Computed values

Q: What does GGA-PBEsol give for cubic Cd4Te3Se (space group P-43m, cubic)?
A: The mean Grüneisen parameter at 300 K is 0.514, the heat capacity at constant pressure at 300 K is 194.72 J/(mol K) and the entropy at 298.15 K is 371.60 J/(mol K).

Task: estimate the r²SCAN result for zinc-blende CdTe (space group F-43m) (at 1 GPa).
Answer: mean Grüneisen parameter at 300 K 0.492, heat capacity at constant pressure at 300 K 48.74 J/(mol K) and entropy at 298.15 K 94.60 J/(mol K)
Measurements on CdTe (F-43m) at ambient pressure find a Grüneisen parameter of 0.52 (high-temperature value, thermal expansion) and a standard entropy of 23 cal/(mol K) (300 K). Measurements on CdTe (cubic, F-43m) at ambient pressure find a heat capacity of 49.2 J/(mol K) (300 K).